Computed values

crystal	space group	theory	E_hull [meV atom⁻¹]	cohesive energy E_c [eV atom⁻¹]	density [g/cm^3]	ΔH_f (incl. SOC) [eV atom⁻¹]
TlNbOCl4	C2	r2SCAN+rVV10	0.0	4.26	4.53	-1.771